DFT results

r2SCAN run on hexagonal zirconium iridium phosphide Zr₂Ir₄P₃ (P6̄2m) finished: average QTAIM atomic volume of Zr = 12.9 Å3, average QTAIM atomic volume of Ir = 17.9 Å3, average QTAIM atomic volume of P = 13.1 Å3
r2SCAN run on La2Ag4In5 (Immm) finished: average QTAIM atomic volume of La = 24.5 Å3, average QTAIM atomic volume of Ag = 22.2 Å3, average QTAIM atomic volume of In = 25.2 Å3